LiSr₃Cd in No. 63 was studied in r2SCAN meta-GGA, where its energy above hull equals 15 meV/atom, its cohesive energy equals 1.74 eV/atom, its states at Fermi level equals 1.03 per eV per atom, its unenhanced Sommerfeld coefficient equals 12.15 mJ/(mol K²) and its density equals 3.25 g/cm³.

Within r2SCAN meta-GGA, Ta₂CrMn₈Al in No. 8 is found to have an energy above hull of 103 meV/atom, a cohesive energy of 4.07 eV/atom, a states at Fermi level of 0.59 per eV per atom, an unenhanced Sommerfeld coefficient of 16.8 mJ/(mol K²), a density of 8.70 g/cm³ and a formation energy with spin-orbit coupling of -0.006 eV/atom.

Within r2SCAN meta-GGA, MgCoRhGa in No. 216 is found to have an energy above hull of 82 meV/atom, a cohesive energy of 4.06 eV/atom, a states at Fermi level of 0.26 per eV per atom, an unenhanced Sommerfeld coefficient of 2.44 mJ/(mol K²) and a density of 7.90 g/cm³.

MgNiAl2 in Cmcm was studied in r2SCAN meta-GGA, where its energy above hull equals 39 meV/atom, its cohesive energy equals 3.76 eV/atom, its states at Fermi level equals 0.33 per eV per atom, its unenhanced Sommerfeld coefficient equals 3.12 mJ/(mol K²) and its density equals 3.66 g/cm³.

Within r2SCAN meta-GGA, ZrTi3N4 in Pm-3m is found to have an energy above hull of 74 meV/atom, a cohesive energy of 6.73 eV/atom, a states at Fermi level of 0.41 per eV per atom, an unenhanced Sommerfeld coefficient of 7.76 mJ/(mol K²) and a density of 5.89 g/cm³.

Mn₂RhIr₉ in No. 123 was studied in r2SCAN meta-GGA, where its energy above hull equals 23 meV/atom, its cohesive energy equals 6.49 eV/atom, its states at Fermi level equals 0.88 per eV per atom, its unenhanced Sommerfeld coefficient equals 24.7 mJ/(mol K²), its density equals 19.24 g/cm³ and its formation energy with spin-orbit coupling equals -0.165 eV/atom.

Within r2SCAN meta-GGA, NH₄AgBr₃ in No. 115 is found to have an energy above hull of 0.0 meV/atom, a cohesive energy of 2.84 eV/atom, a states at Fermi level of 0.15 per eV per atom, an unenhanced Sommerfeld coefficient of 3.15 mJ/(mol K²) and a density of 3.95 g/cm³.

Within r2SCAN+rVV10, Sc₅Bi₄Te in No. 87 is found to have an energy above hull of 8 meV/atom, a cohesive energy of 4.34 eV/atom, a states at Fermi level of 0.29 per eV per atom, an unenhanced Sommerfeld coefficient of 6.8 mJ/(mol K²), a density of 7.46 g/cm³ and a formation energy with spin-orbit coupling of -0.944 eV/atom.

Within r2SCAN meta-GGA, Ca2La3NpN6 in P-1 is found to have an energy above hull of 39 meV/atom, a cohesive energy of 5.55 eV/atom, a states at Fermi level of 0.008 per eV per atom, an unenhanced Sommerfeld coefficient of 0.22 mJ/(mol K²), a density of 6.74 g/cm³ and a formation energy with spin-orbit coupling of -1.470 eV/atom.

Yb₅Pt₃ in No. 193 was studied in r2SCAN meta-GGA, where its energy above hull equals 3 meV/atom, its cohesive energy equals 4.46 eV/atom, its states at Fermi level equals 1.00 per eV per atom, its unenhanced Sommerfeld coefficient equals 18.80 mJ/(mol K²), its density equals 12.78 g/cm³ and its formation energy with spin-orbit coupling equals -1.072 eV/atom.

CsCl-type ThTe was studied in r2SCAN+rVV10, where its energy above hull equals 0.0 meV/atom, its cohesive energy equals 5.71 eV/atom, its states at Fermi level equals 0.42 per eV per atom, its unenhanced Sommerfeld coefficient equals 2.00 mJ/(mol K²), its density equals 10.5 g/cm³ and its formation energy with spin-orbit coupling equals -1.268 eV/atom. Experiment gives it a density of 10.63 g/cm³ (CsCl type, X-ray density).

Within r2SCAN meta-GGA, GdFe₂Si₂ in No. 139 is found to have an energy above hull of 0.0 meV/atom, a cohesive energy of 5.08 eV/atom, a states at Fermi level of 0.27 per eV per atom, an unenhanced Sommerfeld coefficient of 3.15 mJ/(mol K²) and a density of 6.84 g/cm³.

Na₃LiSb₂Se₆ in No. 12 was studied in r2SCAN meta-GGA, where its energy above hull equals 48 meV/atom, its cohesive energy equals 2.89 eV/atom, its states at Fermi level equals 0.41 per eV per atom, its unenhanced Sommerfeld coefficient equals 11.8 mJ/(mol K²), its density equals 4.57 g/cm³ and its formation energy with spin-orbit coupling equals -0.802 eV/atom.

Within r2SCAN meta-GGA, Sc₂Ir₅GaSi₂ in No. 127 is found to have an energy above hull of 17 meV/atom, a cohesive energy of 6.52 eV/atom, a states at Fermi level of 0.28 per eV per atom, an unenhanced Sommerfeld coefficient of 6.5 mJ/(mol K²), a density of 12.94 g/cm³ and a formation energy with spin-orbit coupling of -0.914 eV/atom.

Within r2SCAN+rVV10, Ca₂SbSe in No. 12 is found to have an energy above hull of 109 meV/atom, a cohesive energy of 4.09 eV/atom, a states at Fermi level of 0.29 per eV per atom, an unenhanced Sommerfeld coefficient of 2.72 mJ/(mol K²), a density of 4.10 g/cm³ and a formation energy with spin-orbit coupling of -1.606 eV/atom.

Ba₂Ag₃Al in No. 69 was studied in r2SCAN meta-GGA, where its energy above hull equals 63 meV/atom, its cohesive energy equals 2.94 eV/atom, its states at Fermi level equals 0.70 per eV per atom, its unenhanced Sommerfeld coefficient equals 9.90 mJ/(mol K²) and its density equals 5.71 g/cm³.

Within r2SCAN meta-GGA, SrRhAl₃ in No. 129 is found to have an energy above hull of 70 meV/atom, a cohesive energy of 4.19 eV/atom, a states at Fermi level of 0.43 per eV per atom, an unenhanced Sommerfeld coefficient of 5.10 mJ/(mol K²) and a density of 4.35 g/cm³.

Within r2SCAN meta-GGA, Ca4Sn2F in I4/mmm is found to have an energy above hull of 89 meV/atom, a cohesive energy of 3.68 eV/atom, a states at Fermi level of 0.57 per eV per atom, an unenhanced Sommerfeld coefficient of 9.45 mJ/(mol K²), a density of 3.60 g/cm³ and a formation energy with spin-orbit coupling of -1.430 eV/atom.

NbPd₈Cu₂ in No. 12 was studied in r2SCAN meta-GGA, where its energy above hull equals 21 meV/atom, its cohesive energy equals 4.51 eV/atom, its states at Fermi level equals 0.41 per eV per atom, its unenhanced Sommerfeld coefficient equals 10.6 mJ/(mol K²) and its density equals 11.13 g/cm³.

Ni₇AlAs₂ in No. 139 was studied in r2SCAN meta-GGA, where its energy above hull equals 24 meV/atom, its cohesive energy equals 4.50 eV/atom, its states at Fermi level equals 0.34 per eV per atom, its unenhanced Sommerfeld coefficient equals 8.0 mJ/(mol K²) and its density equals 7.95 g/cm³.

Within r2SCAN meta-GGA, NbCoAl₂ in No. 123 is found to have an energy above hull of 27 meV/atom, a cohesive energy of 5.05 eV/atom, a states at Fermi level of 0.39 per eV per atom, an unenhanced Sommerfeld coefficient of 3.68 mJ/(mol K²) and a density of 6.10 g/cm³.

RhCu₂Zn₄ in No. 65 was studied in r2SCAN meta-GGA, where its energy above hull equals 80 meV/atom, its cohesive energy equals 2.91 eV/atom, its states at Fermi level equals 0.35 per eV per atom, its unenhanced Sommerfeld coefficient equals 5.67 mJ/(mol K²) and its density equals 8.34 g/cm³.

Within r2SCAN meta-GGA, Sr₂Mg₁₂Sn₇ in No. 147 is found to have an energy above hull of 15 meV/atom, a cohesive energy of 2.60 eV/atom, a states at Fermi level of 0.12 per eV per atom, an unenhanced Sommerfeld coefficient of 5.9 mJ/(mol K²), a density of 3.98 g/cm³ and a formation energy with spin-orbit coupling of -0.363 eV/atom.

Within r2SCAN meta-GGA, La8CoRuPd2 in P2/m is found to have an energy above hull of 93 meV/atom, a cohesive energy of 4.53 eV/atom, a states at Fermi level of 1.05 per eV per atom, an unenhanced Sommerfeld coefficient of 29.8 mJ/(mol K²) and a density of 6.28 g/cm³.